According to DFT (r2SCAN), full-Heusler Ru₂VGa has a Drude plasma frequency of 2.1 eV, a root-mean-square Fermi velocity of 0.42 ×10⁶ m/s, a total density of states at EF (spin up + spin down) of 0.13 per eV per atom, a λe-ph of 0.10, a λtr of 0.10 and a median phonon energy weighted by α_tr²F(ω)/ω of 22 meV.

At the DFT-PBEsol level, MgCdTe2 (P-6m2) (2 + 2 superlattice) shows an atomic volume of 26.6 A^3/atom.

At the DFT (r2SCAN) level, Nb₂PdSn (Immm) shows a CIELAB lightness of 78, a colour parameter a* of 2, a b* coordinate in CIELAB colour space of -3 and a C* value in CIELAB color space of 4.

At the DFT-PBEsol level, HfSe (P6₃/mmc) (remark: without LO-TO splitting) shows a highest Γ-point phonon frequency of 206 1/cm.

According to r2SCAN+U+rVV10, Mn₃TeO₈ (C2/m) has a magnetic moment per atom of 0.00 Bohr magnetons per atom.

According to r2SCAN0, double perovskite Sr₂AlNbO₆ has a magnetic moment per atom of 0.00 Bohr magnetons per atom.

According to r2SCAN+U, NiMnCr2O6 (R3) has a magnetization of 0.85 T.

At the DFT (r2SCAN) level, Y₂BiOsO₈ (Cmmm) shows a DOS at the Fermi level (SOC included) of 0.31 per eV per atom.

At the mBEEF level, Ti6PtAg (Pm-3) (remark: doubtful: the average over energy may be far from the value at the Fermi level itself, and can even change the other way) shows an electronic DOS in a window of about ±0.2 eV centered on the Fermi energy of 1.096 states/eV per atom.

According to DFT (r2SCAN), Sc₂HfTiP₄ (P2/m) has a bulk resistivity times mean free path along the axis where the product is largest of 15.0 ×10⁻¹⁶ Ω m².

According to PBE0, the O–Mo complex (Oᵢ–Mo(In)) in bixbyite In₂O₃ (Ia3̄) has an ε(3+/1+) − Ev of 1.55 eV and an ε(1+/0) − Ev of 2.69 eV.

According to PET-MAD-S 1.6+D3(BJ) (machine-learned potential), CsRbLi₂SSe (Amm2) has an atomic volume of 34.3 A^3/atom.

At the r2SCAN+U level, AlTiW₂O₈ (P1̄) shows a stiffness coefficient c45 of 8.7 GPa, a stiffness coefficient c46 of -30.7 GPa and a stiffness coefficient c56 of -7.3 GPa.

At the G0W0 from r2SCAN level, Ba₂Ta₁₅O₃₂ (R3̄) shows a G0W0 band narrowing at the Fermi level (r2SCAN starting point) of -18 %, an occupied bandwidth from G₀W₀ on top of r²SCAN of 0.09 eV and a G0W0 quasiparticle weight at the Fermi level (r2SCAN starting point) of 0.656.

At the DFT (r2SCAN) level, CaNiF₆ (R3̄) (uniaxial strain ∥ [11̄00]: +4.5%) shows an energy relative to the unstrained structure of 1.774 meV per atom and a uniaxial stress (tension positive) of 0.996 GPa.

According to r2SCAN+rVV10 shifted to the HSE06 gap, AsOCl (P2₁/c) has a static refractive index n(0) of 1.95, a high-frequency dielectric constant ε∞ of 3.80, a refractive index n (λ = 589 nm) of 2.02, a long-wavelength Δn of 0.411, an optical birefringence at 589 nm of 0.506 and a V-number of 17.